MoO2 (molybdenum dioxide) (space group Pnma) by hybrid DFT (HSE06) -> highest principal lattice thermal conductivity at 300 K from the Peierls–Boltzmann equation with the HSE06 hybrid functional 27.35 W/(m K)